Simulation summary

formula & space group & case & method & remark & result \\
\hline
Li2BaCaAs2 & P-3m1 & - & LDA & doubtful & average high-frequency dielectric constant 10.07; mean long-wavelength refractive index 3.174 \\
Ca$_4$Mg$_3$H$_{14}$ & P-62m & - & HSE & - & theoretical energy gap 4.20 eV \\
SrPt$_2$CuSi$_2$ & P-3m1 & As incorporated on the Si sublattice (As$_{\mathrm{Si}}$), 1 in 8 & r²SCAN & - & substitution energy E$_{sub}$ 0.41 eV \\
CsAg$_5$Te$_3$ & P4$_2$/mnm & Sb incorporated on the Te sublattice (Sb$_{\mathrm{Te}}$), site 8i at 0.18 0.61 0, in the growth that favours it most & r2SCAN+rVV10 with HSE06 band edges & - & defect formation energy of the 0 charge state for E$_F$ at the valence band edge 0.81 eV; defect formation energy of the -1 charge state for E$_F$ at the valence band edge 0.83 eV \\
Hf$_{0.75}$Sc$_{0.25}$B$_2$ & P6/mmm & configurationally random alloy & r²SCAN & - & ΔH$_f$ -1.05 eV per atom \\
Mg2IrAu & P4/mmm & - & r²SCAN & - & ΔH$_f$ -0.51 eV per atom \\
TlMnRuO$_6$ & P312 & - & r²SCAN & - & per-atom electron population of the occupied Ru(4d) states 5.5; centroid of the occupied Ru 4d PDOS (E$_{VBM}$ = 0) -4.13 eV; per-atom electron population of the occupied O(2p) states 4.8; centroid of the occupied O 2p PDOS (E$_{VBM}$ = 0) -3.27 eV \\
Ti$_3$Ta$_3$Sn$_2$ & R32 & - & r²SCAN & - & Ti-site V$_{zz}$ -2.40 ×10²¹ V/m²; electric field gradient asymmetry η at the titanium nucleus 0.16; absolute value of the nuclear quadrupole coupling constant of titanium 14.3 MHz; position of the highest-frequency peak in the titanium NQR spectrum 3.06 MHz; Ta-site V$_{zz}$ 11.2 ×10²¹ V/m²; electric field gradient asymmetry η at the tantalum nucleus 0.30 \\
Pd$_6$S & P-31c & Sn incorporated on the Pd sublattice (Sn$_{\mathrm{Pd}}$), 1 in 36 & GGA-PBEsol & - & substitution energy E$_{sub}$ -1.09 eV \\
TaAg$_2$In & P4mm & - & SCAN & - & V/N 17.9 Å^3/atom \\
ZrCoAs & F-43m & +2.4% biaxial strain in the (001) plane & r²SCAN & - & crystal density 7.401 g/cm^3; average distance from each atom to its closest neighbor 2.542 Å; minimum distance from Zr to its nearest neighbors 2.542 Å; longest center-to-vertex distance in the Zr coordination polyhedron 2.542 Å; relative change in the (001) interplanar spacing -1.445 % \\
ilmenite-type MgGeO$_3$ & R-3 & Ge antisite on the Mg site (Ge$_{\mathrm{Mg}}$) & r2SCAN with HSE06 band edges & further charges may be stable & zero-phonon line energy E$_{ZPL}$ for capture of a hole by the defect with charge 0 3.91 eV; relaxation energy E$_{rel}$ (hole capture, initial charge 0) 1.16 eV; ⟨ħω⟩ (h⁺ capture, initial q = 0) 68 meV; lower-bound estimate of the Huang–Rhys parameter S for hole trapping in charge state 0 16.9; emission peak energy for radiative hole capture in charge state 0 2.76 eV \\
Hf2V3Mo & R-3m & - & r²SCAN & - & interband part of Im ε(ω) at a photon energy of 0.5 eV 93; interband part of Im ε(ω) at a photon energy of 0.75 eV 58; interband part of Im ε(ω) at a photon energy of 1 eV 45; interband part of Im ε(ω) at a photon energy of 1.25 eV 37; interband part of Im ε(ω) at a photon energy of 1.5 eV 33; interband part of Im ε(ω) at a photon energy of 2 eV 37 \\
ScTaPt$_2$ & Amm2 & - & r²SCAN & - & real part of the relative permittivity at 633 nm 1.6; imaginary relative permittivity (2nk) at 633 nm 22 \\
BaGeP$_2$ & I-42d & - & r2SCAN+rVV10 shifted to the HSE06 gap & - & RI at 589 nm (polarization ⊥ c) 3.80; refractive index at 589 nm for light polarized along c 3.45 \\
Al$_2$Te$_4$O$_{11}$ & P2$_1$/c & - & HSE & - & ΔH$_f$ -1.60 eV per atom \\